Calculated properties

When a (110) slab of Cu2HfSn [Fm-3m, no. 225] is calculated with RPBE, the DFT-RPBE adsorption energy E_ad of molecularly adsorbed H2O is -0.63 eV.